Computed values

TaBrCl (P3m1) by rVV10 (remark: doubtful: the cells may be in different spin or electronic states, so their differences needn't come from the stated change) → cell volume (3 atoms) 64.21 Å³, volume per atom 21.40 Å³
Pd4Mg3P (P4/nmm, no. 129) by DFT (r2SCAN) → cell volume (16 atoms) 252.2 Å³
Ni5Nb (Cmmm, no. 65) by HISS → cell volume 135.8 Å³, number of formula units Z 2, volume per atom 11.31 Å³
SnGe (F-43m, no. 216) by MACE-MPA-0 (machine-learned potential) → cell volume 227.8 Å³, number of formula units Z 4
Ir3CoW4 (Pmm2, no. 25) by DFT (r2SCAN) → cell volume 115.9 Å³, number of formula units Z 1
SnIn2GeO7 (Cm, no. 8) by DFT-PBEsol → cell volume 303.9 Å³, number of atoms in the cell 22
YGaN2 (I41/amd) by DFT (r2SCAN) → cell volume 199.1 Å³, number of formula units Z 4
ScHoS3 (Pnma, no. 62) by DFT (r2SCAN) → cell volume (20 atoms) 421.4 Å³
ordered Sn0.125Si0.875 (R3m, no. 160) by DFT-PBEsol → cell volume (hexagonal axes) 518.8 Å³, number of atoms in the cell 24, volume per atom 21.62 Å³
KMg4SbBi2 (P4/mmm, no. 123) by DFT (r2SCAN) → cell volume 251.7 Å³, number of atoms in the cell 8
NiPdCoFe (Pmmm, no. 47) by DFT-PBEsol → cell volume 47.18 Å³, number of atoms in the cell 4, volume per atom 11.79 Å³
MoW3 (P4/nmm, no. 129) by EAM (force field) → cell volume 127.0 Å³, number of formula units Z 2
bcc W by EAM (force field) → cell volume (2 atoms) 31.70 Å³
inverse spinel SnZn2O4 (P4_122, no. 91) by DFT (r2SCAN) → cell volume 324.0 Å³, number of atoms in the cell 28
SrSc4InON2 (Cmcm) by DFT (r2SCAN) → cell volume (Z = 4) 622.1 Å³
GaSe (C2/m, no. 12) by r2SCAN+rVV10 → cell volume 199.9 Å³, number of formula units Z 4